Computed values

## AlTe (No. 12)
DFT (LDA) results
cell volume: 239.8 Å³
number of formula units Z: 4

## LiCu<sub>7</sub>O<sub>4</sub> (No. 12)
DFT-r2SCAN results
conventional cell volume: 305.2 Å³
number of atoms in the cell: 24

## K<sub>3</sub>Bi<sub>3</sub>Te<sub>2</sub>SSe<sub>3</sub> (No. 8)
DFT-r2SCAN results
conventional cell volume: 773.6 Å³
number of atoms in the cell: 24

## PtCu<sub>2</sub> (No. 225)
DFT-HSE06 results
unit cell volume (Z = 4): 193.8 Å³
volume per atom: 16.15 Å³

## SrFeOsO<sub>6</sub> (No. 149)
DFT-r2SCAN results
remark: doubtful: the cell isn't fully relaxed
unit cell volume (9 atoms): 119.8 Å³

## Ca<sub>2</sub>Ni<sub>4</sub>As<sub>3</sub>P (No. 115)
DFT-r2SCAN results
volume of the unit cell: 157.4 Å³
number of formula units Z: 1

## Ta<sub>2</sub>Nb<sub>2</sub>Fe (No. 139)
DFT-HSE06 results
conventional cell volume (10 atoms): 167.1 Å³

## C2H8CdI2N4Se2 (P21/c)
rVV10 results
unit cell volume: 1234 Å³
number of formula units Z: 4

## MgYAg<sub>2</sub> (No. 225)
PET-OMAD-S (machine-learned potential) results
cell volume V (Z = 4): 327.0 Å³

## Zn<sub>3</sub>Sn<sub>2</sub>SiP<sub>6</sub> (No. 5)
DFT-r2SCAN results
conventional cell volume (Z = 2): 510.1 Å³

## C<sub>6</sub>H<sub>5</sub>FN<sub>2</sub> (No. 2)
PET-MAD-S 1.6+D3(BJ) (machine-learned potential) results
unit cell volume (28 atoms): 281.1 Å³

## Mg<sub>4</sub>CdO<sub>5</sub> (No. 71)
MACE-MPA-0 (machine-learned potential) results
cell volume: 210.6 Å³
number of formula units Z: 2

## Ir3Pt2Pd (P-1)
SevenNet-l3i5 (machine-learned potential) results
unit-cell volume (6 atoms): 90.32 Å³

## CsRb<sub>2</sub>AuGe<sub>4</sub> (No. 59)
r²SCAN+rVV10 results
volume of the unit cell (16 atoms): 529.0 Å³
volume per atom: 33.06 Å³

## Ba<sub>6</sub>PtTi<sub>5</sub>O<sub>18</sub> (No. 156)
DFT-r2SCAN results
volume of the unit cell (30 atoms): 400.8 Å³
volume per atom: 13.36 Å³

## beta-Nb<sub>2</sub>N
TM results
unit cell volume (Z = 3): 120.5 Å³